When HgNaIF2 in P21/m is calculated with r2SCAN+rVV10, the electron band mass is 0.44 mₑ. When FeTiWO6 (iron titanium tungsten oxide) in P42nm is calculated with r2SCAN+U, the electric field gradient Vzz at Fe is 16.7 ×10²¹ V/m², the asymmetry parameter of the electric field gradient at Fe is 0.34, the electric field gradient Vzz at Ti is -0.81 ×10²¹ V/m², the asymmetry parameter of the electric field gradient at Ti is 0.19, the Ti quadrupolar coupling magnitude is 4.81 MHz and the highest-frequency Ti NQR line is 1.03 MHz. When holes in TiPtSi (titanium platinum silicide) in F-43m is calculated with r2SCAN+SOC (remark: The undoped crystal's own electrons and holes change the coefficient by 10 μV/K or more up to 10¹⁹ per cm³ at 900 K, and the second set's often at heavier doping and lower temperature too. Those values hang on the gap, and on giving electrons and holes the same relaxation time. HSE06 gives these bands a gap of 1.55 eV), the thermopower at 900 K for a doping level of 1e+18 cm⁻³ is 114 μV K⁻¹, the thermopower at 900 K for a doping level of 1e+19 cm⁻³ is 546 μV K⁻¹, the thermopower at 900 K for a doping level of 1e+20 cm⁻³ is 374 μV K⁻¹ and the thermopower at 900 K for a doping level of 1e+21 cm⁻³ is 191 μV K⁻¹. When Ba2YNbO6 (barium yttrium niobate) in Fm-3m is calculated with DFT (r2SCAN), the bulk modulus B is 148 GPa. When Rh3Si2 (rhodium silicide) in P-3m1 is calculated with DFT (r2SCAN), the elastic shear modulus is 99.0 GPa, the E-modulus is 259 GPa, the Poisson ratio (ν) is 0.31, the mass density is 8.79 g cm⁻³, the inverse volume compressibility is 224 GPa and the universal elastic anisotropy index is 0.54. We ran DFT (r2SCAN) on Zr2Rh3Sn2 in R3m and found that its relative change in magnetic moment per unit volumetric strain, (dM/M)/(dV/V) is 0.34 and its inverse volume compressibility is 162 GPa. When melilite-type CoSr2Ge2O7 is calculated with r2SCAN+U, the B/G ratio is 2.43, the longitudinal sound velocity vL is 5.36 km/s, the speed of sound (transverse waves) is 2.76 km/s, the mean acoustic wave velocity is 3.09 km/s, the Debye temp. is 375 K and the κph,min is 1.0 W m⁻¹ K⁻¹. We ran hybrid DFT (HSE06) on ScInS2 (scandium indium sulfide) in R3m and found that its V/N is 22.8 Å³/atom. When YH2Cl in R-3m is calculated with r2SCAN+rVV10, the calculated Eg^dir is 2.20 eV. We ran r2SCAN+U shifted to the HSE06 gap on Co2FeF6 (cobalt iron fluoride) in C2/m and found that its refractive index n (λ → ∞) is 1.56, its high-frequency dielectric constant is 2.44, its index of refraction n for 589 nm light is 1.57, its static electronic birefringence is 0.037, its birefringence at a wavelength of 589 nm is 0.039 and its Abbe number Vd is 57. When Au2InGa2 intermetallic in P63/mmc is calculated with DFT (r2SCAN), the CIELAB lightness L* is 88, the CIELAB red-green coordinate a* is -2, the b* is -3 and the C* is 3. When O on Se's site in LaSe2 in P21/c (site 4e at 0.13 0.74 0.13, in the growth that favours it most) is calculated with r2SCAN+rVV10 with HSE06 band edges, the defect formation energy at the valence band maximum (q = 0) is 1.68 eV.